First-principles data

crystal, symmetry, method, remark, result
MnVZrSc, Pmmm, LDA, not the ground state, magnetic moment 3.29 μB/formula unit
NpLi2K2Te4, C2/m, r2SCAN+rVV10, -, magnetic moment 0.00 μB/formula unit
CrFe2Ir9, P4/mmm, r2SCAN, -, net moment 0.00 μB/formula unit
AlSCl, Pca21, r2SCAN+rVV10, -, magnetic moment 0.00 μB per formula unit
NiZr2As, Pmmn, r2SCAN, -, magnetic moment per formula unit 0.00 μB
BeRuP, P4/nmm, r2SCAN, -, total magnetic moment 0.00 μB per formula unit
Cu3EuSi7, R-3c, PBE+U, another spin order may be lower, magnetic moment 7.06 μB/formula unit
Ca48Ge7BO64, Fm-3m, r2SCAN, the magnetic order is undecided, total magnetic moment 1.00 μB/formula unit
ZrCuF6, P-3, HSE06+D3(BJ), another spin order may be lower, net moment 1.00 μB/formula unit
orthorhombic TlBr, -, PBE, -, total magnetic moment 0.00 μB per formula unit
Al2Fe3Nb, C2/m, r2SCAN, -, total magnetic moment 0.00 μB/formula unit
VInO2Se2, P-6m2, PBE+D3(BJ), another spin order may be lower, total spin moment 0.53 μB/formula unit
TiBrCl, P4/nmm, LAK, another spin order may be lower, net magnetic moment 2.00 μB/formula unit
MnFeCoNi, P3m1, PBEsol, doubtful; another spin order may be lower, magnetic moment per formula unit 1.59 μB
Zn2NCl, Pna21, r2SCAN, -, total spin moment 0.00 μB per formula unit
Ni2RhB, Pnma, r2SCAN, -, net moment 0.9 μB per formula unit
Pd3Nd2Sb4, Pnma, r2SCAN+rVV10, 4f moments left out, net moment per formula unit 0.00 μB
IrY3O6, R-3, r2SCAN, -, total spin moment 0.00 μB/formula unit
Ba2LaF7, P63/mmc, r2SCAN, -, net moment 0.00 μB/formula unit
Ti11Li4B6O12, C2/m, r2SCAN, -, net moment 0.00 μB per formula unit
Mn5V3Ti4, Amm2, r2SCAN, -, total magnetic moment per formula unit 4.1 μB
BiLuTe3, R3m, rev-vdW-DF2, -, net magnetic moment per formula unit 0.00 μB
In2PtCa, Cmcm, optB86b-vdW, -, net moment 0.00 μB/formula unit
TiBaN2, P-6m2, LDA, doubtful, net moment 0.44 μB/formula unit